| Crystal | Space group | Case | Method | Result |
|---|---|---|---|---|
| tetragonal InPt2Zr2 | P4_2/mnm | - | r2SCAN meta-GGA | energy above the convex hull of competing phases -21 meV atom⁻¹ |
| cubic ordered Sr0.5Ca0.5Hg | Fm-3m | - | r2SCAN meta-GGA | theoretical density 7.59 g/cm^3; energy above the convex hull of competing phases 14 meV atom⁻¹; cohesive energy Ec 1.78 eV atom⁻¹; density of states at the Fermi energy 0.60 per eV per atom |
| thiogallate-type Al2CdS4 | - | - | DFT (PBE) | average electron effective mass 0.26 m0 |
| orthorhombic Mo5Na2O14 | Immm | non-spin-polarized | r2SCAN meta-GGA | volume 12.1 Å3/atom |
| cubic Sc3Yb | Pm-3m | - | r2SCAN meta-GGA | theoretical density 4.70 g/cm^3; cohesive energy Ec 3.41 eV atom⁻¹; density of states at the Fermi energy 1.204 per eV per atom |
| Ca2TiV2F18 | P-1 | - | r2SCAN meta-GGA | volume 14.1 Å3/atom |
| cubic AcAs | Fm-3m | - | r2SCAN+rVV10 | theoretical density 7.59 g/cm^3; energy above the convex hull of competing phases -429 meV atom⁻¹; cohesive energy Ec 5.23 eV atom⁻¹ |
| tetragonal Br4I2Rb2Re | I4/m | - | r2SCAN with spin-orbit coupling in second variation | r2SCAN m_orb at the site with the largest local moment -0.053 Bohr magnetons |
| pseudobrookite O5Sc2Ti | - | - | r2SCAN meta-GGA | theoretical density 3.62 g/cm^3; cohesive energy Ec 7.02 eV atom⁻¹ |
| orthorhombic Cl6LiNiW | P222_1 | - | r2SCAN+U+rVV10 | magnetic moment per atom 0.56 μB per atom |
| Sr2Mg(BO3)2 | C2/m | - | r2SCAN meta-GGA | E_form -3.05 eV atom⁻¹ |
| rhombohedral CrF6W | R3 | - | r2SCAN+U | theoretical density 5.38 g/cm^3; energy above the convex hull of competing phases 103 meV atom⁻¹ |
| tetragonal LaNi2P2 | I4/mmm | - | PET-OMat-S (machine-learned potential) | E_form -1.01 eV atom⁻¹ |
| monoclinic CoLaO4Sr | C2/m | double counting: following, kelvin: 600 | PBEsol+DMFT at 600 K | magnetic-ion character at the poorer band edge in DMFT, set to 0 if gapless or if a wide band determines the gap 5 % |
| triclinic AgFe3Se5 | P1 | - | r2SCAN meta-GGA | volume 24.1 Å3/atom |
| orthorhombic GaH4Na | Cmcm | - | r2SCAN meta-GGA | theoretical density 2.06 g/cm^3; energy above the convex hull of competing phases -17 meV atom⁻¹; cohesive energy Ec 2.37 eV atom⁻¹ |